{"formula": "A15 Cr₃Pt", "xc": "PBEsol+DMFT", "Sommerfeld constant [mJ/(mol K²)]": 24.164}